Calculated properties

intermetallic Nb₆OsPt (Pm3̄, No. 200) by r2SCAN meta-GGA -> real part of the relative permittivity at 633 nm -8.2, imaginary permittivity ε″ at 633 nm 39
SrScZn17 (R3m) by r2SCAN meta-GGA -> real part of the relative permittivity at 633 nm -0.17, imaginary permittivity ε″ at 633 nm 29
intermetallic Ca₂LaMg (P4mm, No. 99) by r2SCAN meta-GGA -> real part of the relative permittivity at 633 nm -9.7, imaginary permittivity ε″ at 633 nm 11
intermetallic BaLaAg₄ (Pmmm, No. 47) by r2SCAN meta-GGA -> real part of the relative permittivity at 633 nm -8.4, imaginary permittivity ε″ at 633 nm 12
intermetallic SrScIn₂ (Pmma, No. 51) by r2SCAN meta-GGA -> real part of the relative permittivity at 633 nm 0.03, imaginary permittivity ε″ at 633 nm 21
SnSiP (Cmcm, No. 63) by r²SCAN+rVV10 -> real part of the relative permittivity at 633 nm 8.4, imaginary permittivity ε″ at 633 nm 17
SnSb11 (P3m1) by r²SCAN+rVV10 -> real part of the relative permittivity at 633 nm -14, imaginary permittivity ε″ at 633 nm 51
intermetallic RhPd₄In₅ (P4/mmm, No. 123) by r2SCAN meta-GGA -> real part of the relative permittivity at 633 nm -4.0, imaginary permittivity ε″ at 633 nm 6.4
bismuth zirconium telluride BiZr₄Te₃ (Pmmn, No. 59) by r²SCAN+rVV10 -> real part of the relative permittivity at 633 nm 5.0, imaginary permittivity ε″ at 633 nm 19
strontium gold zinc germanide SrAu₂ZnGe (Imm2, No. 44) by r2SCAN meta-GGA -> real part of the relative permittivity at 633 nm 1.6, imaginary permittivity ε″ at 633 nm 26
calcium gold indium germanide Ca₂Au₄InGe₃ (P4̄m2, No. 115) by r2SCAN meta-GGA -> real part of the relative permittivity at 633 nm -4.0, imaginary permittivity ε″ at 633 nm 11
intermetallic Sr₂Mg₃Pd₄ (Cmce, No. 64) by r2SCAN meta-GGA -> real part of the relative permittivity at 633 nm -7.8, imaginary permittivity ε″ at 633 nm 11
yttrium gold silicide YAuSi (Immm, No. 71) by r2SCAN meta-GGA -> real part of the relative permittivity at 633 nm -4.9, imaginary permittivity ε″ at 633 nm 21
Si₇C (P4̄3m, No. 215) by r2SCAN meta-GGA -> real part of the relative permittivity at 633 nm 14, imaginary permittivity ε″ at 633 nm 2.0
intermetallic Y₃Zn₂Ga (P4/mmm, No. 123) by r2SCAN meta-GGA -> real part of the relative permittivity at 633 nm 1.1, imaginary permittivity ε″ at 633 nm 20
Pd4In3Al (P4/mmm) by r2SCAN meta-GGA -> real part of the relative permittivity at 633 nm -4.1, imaginary permittivity ε″ at 633 nm 6.2
V4W5 (C2/m) by r2SCAN meta-GGA -> real part of the relative permittivity at 633 nm -1.6, imaginary permittivity ε″ at 633 nm 25
intermetallic Y₄RuPd₃ (P4/mmm, No. 123) by r2SCAN meta-GGA -> real part of the relative permittivity at 633 nm -5.3, imaginary permittivity ε″ at 633 nm 12
hafnium titanium tin carbide HfTi₃Sn₂C₂ (P3m1, No. 156) by r2SCAN meta-GGA -> real part of the relative permittivity at 633 nm 5.6, imaginary permittivity ε″ at 633 nm 18
scandium silicide Sc₂Si₃ (Fdd2, No. 43) by r2SCAN meta-GGA -> real part of the relative permittivity at 633 nm 1.2, imaginary permittivity ε″ at 633 nm 26
intermetallic LaAg₁₀Al₂ (Fmmm, No. 69) by r2SCAN meta-GGA -> real part of the relative permittivity at 633 nm -15, imaginary permittivity ε″ at 633 nm 13
Nb2Fe3Pt (P63/mmc) by r2SCAN meta-GGA -> real part of the relative permittivity at 633 nm -5.5, imaginary permittivity ε″ at 633 nm 27
intermetallic Pt₈Zn₂Al (C2/m, No. 12) by r2SCAN meta-GGA -> real part of the relative permittivity at 633 nm -8.4, imaginary permittivity ε″ at 633 nm 27
intermetallic Ca₃Ag₂Al₉ (Immm, No. 71) by r2SCAN meta-GGA -> real part of the relative permittivity at 633 nm -6.1, imaginary permittivity ε″ at 633 nm 28